Simulation summary

1. lithium strontium vanadate (LiSrVO4) (C2/m): r²SCAN net moment 0.00 μB per atom
2. FeB-type PtY: r2SCAN+rVV10 net moment 0.00 μB per atom
3. MnCu2O4 (Imma): r²SCAN net moment 0.14 μB per atom
4. zirconium silicon telluride (ZrSiTe) (P4/nmm): r2SCAN+D4 net moment 0.00 μB per atom
5. L12 scandium trialuminide (Pm-3m): r²SCAN net moment 0.00 μB per atom
6. NdTb2Ni2 (C2/m): r²SCAN (remark: 4f moments left out) net moment 0.00 μB per atom
7. Al2MoTi3 (P-3m1): PBE net moment 0.00 μB per atom
8. AgRb2H3 (P21/c): r²SCAN net moment 0.00 μB per atom
9. Sb2BrClF4 (Pm): r²SCAN net moment 0.00 μB per atom
10. Ra2CaO6 (C2/c): r2SCAN+rVV10 net moment 0.00 μB per atom
11. La2CdTl (Fm-3m): r²SCAN net moment 0.24 μB per atom
12. Al3MnY3Ge2 (P-62m): PBE net moment 0.00 μB per atom